DFT results

Within HSE06, Mg2VO4 in Fd-3m (remark: other calculations of this phase find no net moment) is found to have a magnetic moment per formula unit of 1.00 μB.
the potassium silver bromide KAgBr4 in P2_1/c was studied in r2SCAN+rVV10, where its total magnetic moment per formula unit equals 0.00 μB.
Within r2SCAN, ZrMn6Ga2Sn4 in P6/mmm is found to have a magnetic moment of 0.00 μB/formula unit.
BO6PSi in P1 was studied in r2SCAN, where its magnetic moment per formula unit equals 0.00 μB.
Within r2SCAN+rVV10, RbAsO2 in Ibam is found to have a magnetic moment of 0.00 μB/formula unit.
Within r2SCAN+rVV10, the lithium barium iron selenide LiBaFeSe3 in C2/m is found to have a net magnetisation per formula unit of 0.00 μ_B.
Within TPSS, the manganese tin fluoride MnSnF6 in Fm-3m (remark: not the ground state) is found to have a magnetic moment of 5.00 μB/formula unit.
the bismuth rhenium oxide BiRe2O6 in C2/c was studied in r2SCAN+rVV10, where its total spin moment equals 0.00 μB/formula unit.
Within HSE06, titanyl sulfate (TiO(SO4)) in Pnma is found to have a total magnetic moment of 0.00 μB/formula unit.
intermetallic BaAg4Cd in P-6m2 was studied in r2SCAN, where its net magnetic moment equals 0.00 μB per formula unit.
the calcium silver titanium nitride Ca4AgTiN2 in Amm2 was studied in PBEsol (remark: another spin order may be lower), where its net magnetic moment equals 3.07 μB/formula unit.
the barium lanthanum telluride Ba2La6Te7 in Fm-3m was studied in r2SCAN+rVV10, where its net moment per formula unit equals 0.00 μB.
Within r2SCAN, the lithium aluminum boride LiAlB4 in P6/mmm is found to have a magnetic moment of 0.00 μB per formula unit.
Within PBEsol, the manganese aluminum tin carbide Mn6AlSnC2 in P4/mmm (remark: another spin order may be lower) is found to have a net magnetic moment of 6.88 μB per formula unit.
Within r2SCAN, AgMnTe2 in Cm is found to have a magnetic moment of 0.00 μB/formula unit.
the cesium iron plutonium selenide CsFePuSe3 in Cmcm was studied in r2SCAN+rVV10, where its magnetic moment equals 0.00 μB/formula unit.
C4Si3V in P3m1 was studied in r2SCAN (remark: another spin order may be lower), where its magnetic moment equals 0.85 μB/formula unit.
the calcium chromium oxide CaCr3O4 in Pm-3n was studied in r2SCAN, where its total magnetic moment equals 0.00 μB/formula unit.
Within PBE+U, Na4O6TeV in P-1 is found to have a net magnetic moment of 0.00 μB/formula unit.
Within r2SCAN+U, CrO6TeY in P-31c is found to have a net moment per formula unit of 0.00 μB.
Within r2SCAN, the terbium copper oxide TbCuO2 in P6_3/mmc (remark: 4f moments left out) is found to have a magnetic moment of 0.00 μB/formula unit.
Within r2SCAN, Co3NiSi8 in Pm-3m is found to have a magnetic moment of 0.00 μB/formula unit.
Po5Te4I in I4/mmm was studied in r2SCAN+rVV10, where its magnetic moment equals 0.00 μB/formula unit.
intermetallic RuCu4Ni4 in I4/mmm was studied in PBEsol (remark: another spin order may be lower), where its total magnetic moment equals 3.33 μB/formula unit.